Calculated properties

orthorhombic Ba2Sr2Ca2H7Cl4F [Pmm2, No. 25] | r²SCAN | cell volume: 338.8 Å³ | number of atoms in the cell: 18 | volume per atom: 18.82 Å³
tetragonal CsAuC2 [P42/mmc, No. 131] | PET-OMat-S+D3(BJ) (machine-learned potential) | unit cell volume: 237.3 Å³ | number of formula units Z: 2
monoclinic BaSrBiS4 [Cm, No. 8] | r2SCAN+rVV10 | volume of the unit cell (56 atoms): 1510 Å³
rhombohedral Cd2AsBr [R3m, No. 160] | LDA | unit-cell volume (hexagonal axes): 346.0 Å³ | number of atoms in the cell: 12